[HSE06 + SOC] Ag2 Sn1 Te4 Zn1 [I-4]: undoped Seebeck coefficient with scattering by density of states (600 K) = -556 μV/K, undoped Seebeck coefficient with scattering by density of states (900 K) = -351 μV/K
[r2SCAN+rVV10] Ce1 Cs2 Sc1 Se4 [P-3m1]: electrons per atom (filled shells, Se 4p) = 4.9, band centre from the valence band top (filled shells, Se 4p) = -2.93 eV